Simulation summary

Compound	Symmetry	Functional	Remark	Result
CaMgO4	P2_1/c, No. 14	DFT (PBEsol)	-	volume of the unit cell (Z = 2) 132.4 Å³
Al3Ga2InN6	P3m1, No. 156	r2SCAN meta-GGA	-	volume of the unit cell 138.5 Å³; number of formula units Z 1; volume per atom 11.54 Å³
hexagonal close-packed Al	-	DFT (PBEsol)	-	volume of the unit cell (2 atoms) 32.76 Å³
GaInSe2	P4/mmm, No. 123	DFT (PBEsol)	-	volume of the unit cell 89.79 Å³; number of formula units Z 1
Co4Fe	R-3m, No. 166	DFT (PBEsol)	-	volume of the unit cell (hexagonal axes) 158.6 Å³; number of formula units Z 3
AgRh2Se4	C2/m, No. 12	r2SCAN+rVV10	-	volume of the unit cell (28 atoms) 538.7 Å³
C	R-3m	SCAN+rVV10	-	volume of the unit cell (hexagonal axes, 12 atoms) 106.7 Å³
BaF4V	Cmc2_1, No. 36	r2SCAN+U	-	volume of the unit cell (Z = 4) 372.0 Å³
LiO4V2	P4_1, No. 76	r2SCAN+U	-	volume of the unit cell (28 atoms) 282.0 Å³
Li4Np3PaTe8	R-3m, No. 166	r2SCAN+rVV10	-	volume of the unit cell (hexagonal axes, Z = 3) 1413 Å³; volume per atom 29.44 Å³
ZnP2	Pna21	SCAN+rVV10	-	volume of the unit cell 231.0 Å³; number of formula units Z 4
Pd4S	P-421c	r2SCAN meta-GGA	-	volume of the unit cell 149.4 Å³; number of atoms in the cell 10
Al8MoTi3	Cm, No. 8	PET-OMat-S (machine-learned potential)	-	volume of the unit cell (Z = 2) 376.8 Å³
BaAgScTe3	Pnma	r2SCAN meta-GGA	-	volume of the unit cell 756.5 Å³; number of formula units Z 4
BaLaPd2	P4/mmm, No. 123	r2SCAN+SOC	-	volume of the unit cell (4 atoms) 107.9 Å³; volume per atom 26.96 Å³
BaSi3	P6_3/mmc, No. 194	r2SCAN+rVV10	-	volume of the unit cell (Z = 2) 184.8 Å³
ordered Hf0.5Zr0.5N	P4/mmm, No. 123	r2SCAN meta-GGA	-	volume of the unit cell 47.28 Å³; number of atoms in the cell 4
Cl5KPb2	P2_1/c, No. 14	PBE0	it relaxed far from the starting structure	volume of the unit cell (32 atoms) 914.2 Å³; volume per atom 28.57 Å³
SrMgO2	P3121	WC	-	volume of the unit cell 184.8 Å³; number of atoms in the cell 12; volume per atom 15.40 Å³
ReB2-type B2Ru	P6_3/mmc, No. 194	DFT (PBEsol)	-	volume of the unit cell 52.55 Å³; number of atoms in the cell 6; volume per atom 8.759 Å³
La3O7Ta	C222_1, No. 20	DFT (PBEsol)	-	volume of the unit cell 654.8 Å³; number of atoms in the cell 44; volume per atom 14.88 Å³
ordered MgSe0.5S0.5	P4/mmm, No. 123	r2SCAN+rVV10	-	volume of the unit cell 75.60 Å³; number of atoms in the cell 4
AgAs4Ba2Cu2Li	P-4m2, No. 115	HSE03	-	volume of the unit cell (10 atoms) 212.7 Å³
Pb5SiSn2	P3m1, No. 156	DFT (PBE)	-	volume of the unit cell 309.1 Å³; number of formula units Z 1